F-43m CdSe(100) on Pnma Sb2Se3(100) by r2SCAN+rVV10 with HSE06 band edges -> valence offset (film less substrate) 0.26 eV, conduction offset (film less substrate) 0.31 eV
GaTeCl (#58), holes by HSE06 with spin–orbit coupling -> highest power factor over relaxation time (300 K) 3.9 ×10¹⁰ W/(m K² s), highest power factor over relaxation time (600 K) 10 ×10¹⁰ W/(m K² s), highest power factor over relaxation time (900 K) 18 ×10¹⁰ W/(m K² s)